| crystal | space group | system | theory | result |
|---|---|---|---|---|
| K2MgTe2 | Ibam, no. 72 | point defect Sb_Te | the study of a defect (r²SCAN+rVV10, against HSE06's band edges) | mid-gap defect formation energy in the most favourable chemical-potential limit 0.92 eV |
| Ca3PN | Pnma | C on N's site | the study of a defect (r²SCAN+rVV10, against HSE06's band edges) | mid-gap defect formation energy in the most favourable chemical-potential limit 1.73 eV; energy of the luminescence band maximum 0.79 eV; classical carrier capture barrier ΔEb 0.40 eV |